Calculated properties

| formula | space group | system | functional | remark | result | lab value |
|---|---|---|---|---|---|---|
| Zn₅Se₃Cl₄ | C2/m | - | HSE06 | - | theoretical band-gap energy 3.28 eV | - |
| Cd₂₈O₅S₂₃ | P-4m2 | - | HSE06 | - | theoretical band-gap energy 1.22 eV | - |
| phosphorus pentafluoride | I4/m | - | r²SCAN+rVV10 shifted to the HSE06 gap | - | long-wavelength limit of the optical refractive index n∞ 1.41; optical permittivity ε_opt 1.98; optical constant n at 589 nm 1.41; long-wavelength Δn 0.019; birefringence Δn at 589 nm 0.020; Abbe no. 130 | - |
| C54 titanium disilicide | Fddd | - | PBE+D3 | - | shear modulus of a randomly oriented polycrystal 125 GPa; tensile modulus (isotropic) 296 GPa; effective isotropic Poisson ratio 0.186; C11 350 GPa; C12 29.5 GPa; C13 87.9 GPa | shear modulus = 115 GPa, Young's modulus = 255.6 GPa (ceramic, 293 K, hot pressed, grain size 20-30 um), Poisson's ratio = 0.24 |
| Ag₂BeBr₄ | I-42m | - | PBEsol | - | lowest zone-centre optic mode frequency (negative when imaginary) 23.54 cm^-1; ⟨ε∞⟩ 3.908; n∞ (orientational average) 1.977; refractive index difference ne − no -0.004 | - |
| S substituting for Ge at the NiGe(001)/Ge(001) interface | - | 1.03×10¹⁴ per cm² | r2SCAN | the Fermi level reaches a band edge; an idealized interface; this method failed its lab check | Schottky barrier height change for electrons relative to the clean interface 0.01 eV | - |
| AcRb₃O₃ | Imma | - | r²SCAN+rVV10 | - | O 2p orbital occupancy per atom 5.0; occupied O 2p band centre relative to the VBM -1.11 eV | - |
| Al₄Ga₂Sb₃As₃ | Cm | - | PBE0 | - | theoretical band-gap energy 1.45 eV | - |
| RuInO₄ | P2₁/c | - | r2SCAN | - | root-mean-square displacement of oxygen atoms along a at 298 K 0.079 Å; root mean square displacement (RMSD) of O along the crystallographic b axis at 298 K 0.083 Å; r.m.s. amplitude of thermal vibration of O along the c-axis at T = 298 K 0.077 Å | - |
| Ni₅Nb₂Ta₂ | Immm | on the lattice of Ta2Nb2Ir5 | HSE12 | - | theoretical band-gap energy 0.00 eV | - |
| MgAgSe2O6 | C2/m | - | SevenNet-l3i5 (machine-learned potential) | - | lowest zone-centre optic mode frequency (negative when imaginary) 78.02 cm^-1 | - |
| ordered LiAl₀.₅Ga₀.₅I₄ | C2 | +0.75% uniaxial strain along [001] | PBEsol | - | atomic volume 39.1 Å^3/atom | - |
| NaInGa2Br8 | P-3 | - | r²SCAN+rVV10 | - | ab-plane hole mass 2.7 m0; mh* (∥ c) 19 m0 | - |
| PdY | Cmcm | -2.4% uniaxial strain along [010] | r2SCAN | without LO-TO splitting | top zone-centre optical mode 180 cm^-1 | - |
| Zr₈Hf₇GeO₃₂ | I-42m | - | r²SCAN with the gap of HSE06, with independent particles | - | largest principal refractive index in the long-wavelength limit 2.13; effective single-oscillator energy 10.3 eV | - |
| Ga₄Cu₃PdCa₂ | P-4m2 | - | r2SCAN | - | Pd quadrupolar coupling constant CQ (absolute value) 16.9 MHz; position of the highest-frequency peak in the palladium NQR spectrum 5.06 MHz | - |
| C5H11NO | P21/c | - | HSE06 | - | theoretical band-gap energy 6.82 eV | - |
| In₂Mg₁₅Ba₂ | R-3m | - | r2SCAN | - | ΔEf -0.13 eV atom⁻¹ | - |
| YSi₃N₅ | P2₁2₁2₁ | at 600 K | r2SCAN | - | intragrain lattice thermal conductivity along a for a grain size of 100 nm 2.6 W/m·K; grain-interior phonon thermal conductivity parallel to b at 100 nm grain size 2.5 W/m·K; phonon thermal conductivity in the c direction inside one 100 nm grain 2.2 W/m·K | - |
| Hf5NbSi4 | P4/m | - | r2SCAN | - | spectral reflectance R(λ) at 450 nm 44 %; spectral reflectance R(λ) at 550 nm 48 %; spectral reflectance R(λ) at 633 nm 50 %; spectral reflectance R(λ) at 650 nm 51 % | - |
| NbAs(001) deposited on TiN(100) | - | - | r²SCAN+rVV10 | - | ΔΦ (NbAs relative to TiN) 1.45 eV | - |
| RhVMg | P4/nmm | - | r2SCAN | - | V quadrupolar coupling constant CQ (absolute value) 0.142 MHz; position of the highest-frequency peak in the vanadium NQR spectrum 0.030 MHz; zz component of the Rh electric-field-gradient tensor in its principal axis system -3.03 ×10²¹ V/m²; asymmetry parameter η of the Rh EFG tensor 0.00 | - |
| Pt₆PdV | P4/mmm | - | r2SCAN | - | elastic constant C11 346 GPa; elastic constant C12 212 GPa; elastic constant C13 201 GPa; elastic constant C33 349 GPa; elastic constant C44 105 GPa; elastic constant C66 129 GPa | - |
| AgGaGeS4 | I-4 | N on S's site | DD-RSH-CAM | - | acceptor ionization energy (−1/0) 1.55 eV; transition level ε(−1/0) measured down from the CBM 2.19 eV | - |
| vacancy-ordered double perovskite Rb2SnBr6 | Fm-3m | - | r²SCAN+D3 | - | theoretical band-gap energy 1.60 eV | - |
| Cs₂Mg(H₂P₂O₇)₂·2H₂O | P-1 | - | r2SCAN | - | Froehlich coupling parameter of the electron polaron 3.45; polaron binding energy for electrons 179 meV; electron polaron mass 1.1 m0; Frohlich coupling strength for holes 31.3; mean polar LO phonon energy 49 meV | - |
| aluminum vanadate | P-1 | missing vanadium atom (Va_V), site 2i at 0.0 0.5 0.76 | HSE06 | further charges may be stable | transition level ε(−3/−2) measured from the VBM 3.79 eV; transition level ε(−3/−2) measured down from the CBM 0.93 eV | - |
| V6IrPd | Pm-3 | - | r2SCAN | - | plasma frequency 3.13 eV; square root of the mean-square Fermi velocity 2.11 ×10⁵ m/s; electrical resistivity times electron MFP 12.3 ×10⁻¹⁶ Ω m² | - |
| AuTi₂Zr | Ama2 | - | r2SCAN | - | electronic density of states at the Fermi level N(EF) 0.70 per eV per atom | - |
| Ag2P2O7 | C2/c | - | r2SCAN | - | dE_g/dP 0.0 meV/GPa; theoretical ∂Eg/∂(ln V) 0.00 eV; d ln μ/d ln V of the magnetic moment μ -0.18; bulk modulus B 34.0 GPa | - |
| Au₅CaSi₂ | Immm | - | rev-vdW-DF2 | doubtful: it includes the strain energy of another functional's geometry | ΔEf -0.31 eV atom⁻¹ | - |
| Sn₂AlMgSr | I-4m2 | substitutional Bi on the Sn site (Bi_Sn), 1 in 10 | r2SCAN | - | substitution energy -0.10 eV | - |